Simulation summary

Task: estimate the r2SCAN with HSE06 band edges result for tetragonal YVO4 [No. 141] (remark: only lower bounds).
Answer: n-type doping limit below the CBM -0.96 eV

Task: estimate the HSE12s result for tetragonal NiAl4 [No. 87].
Answer: D(E) averaged from about 0.2 eV below to about 0.2 eV above EF 0.336 states/eV per atom

Q: What does r2SCAN+rVV10 give for tetragonal Li2ZnSiSe4 [No. 121]?
A: The density ρ is 3.98 g cm⁻³, the energy above the convex hull of competing phases is 23 meV atom⁻¹ and the E_coh per atom is 3.52 eV atom⁻¹.

Task: estimate the r2SCAN+rVV10 result for C38H24Co2N6O10 [P-1].
Answer: bulk modulus K 29 GPa

Q: What does r2SCAN meta-GGA give for monoclinic ScTiTa2C4 [No. 10]?
A: The Sc-3d N(EF) per eV per Sc atom is 0.14, the Ti-3d N(EF) per eV per Ti atom is 0.36, the Ta-5d N(EF) per eV per Ta atom is 0.26 and the C-2p N(EF) per eV per C atom is 0.14.

Task: estimate the r2SCAN meta-GGA result for tetragonal PrMn4Al8 [No. 139].
Answer: G 76.1 GPa, tensile modulus 179 GPa, negative ratio of transverse to axial strain 0.17, density ρ 4.61 g cm⁻³, modulus of hydrostatic compression 91.1 GPa and universal anisotropy index A^U 0.15

Q: What does r2SCAN meta-GGA give for tetragonal LaNiPdGa2 [No. 129]?
A: The La-5d N(EF) per eV per La atom is 0.82, the La-4f N(EF) per eV per La atom is 0.088, the Ni-3d N(EF) per eV per Ni atom is 0.59, the Pd-4d N(EF) per eV per Pd atom is 0.19, the Ga-4s N(EF) per eV per Ga atom is 0.051 and the Ga-4p N(EF) per eV per Ga atom is 0.58.

Task: estimate the r2SCAN+U+rVV10 result for rhombohedral CsBe2VCl8 [No. 148].
Answer: opposite-spin valence band edge below the VBM 0.19 eV and E_CBM(opposite spin) − E_CBM 1.29 eV